Calculated properties

We ran r²SCAN, Reuss's bound at 300 K on Ru₃YB₂ [P6/mmm, #191] and found that its bulk modulus (Reuss bound) at 300 K calculated with r²SCAN is 225.9 GPa. We ran r²SCAN, Reuss's bound at 300 K on MnP-type PtGe [Pnma] and found that its bulk modulus (Reuss bound) at 300 K calculated with r²SCAN is 150.1 GPa.